| compound | space group | functional | magnetic moment [μB/formula unit] |
|---|---|---|---|
| Sc2FeInC | P4/mmm, No. 123 | DFT-r2SCAN | 0.00 |
| Pb2FeSbO6 | R3, No. 146 | DFT-r2SCAN | 0.00 |
| ZrTa2O7 | Cm, No. 8 | DFT-r2SCAN | 0.00 |
| TaSe3 (tantalum triselenide) | P21/m, No. 11 | optB86b-vdW | 0.00 |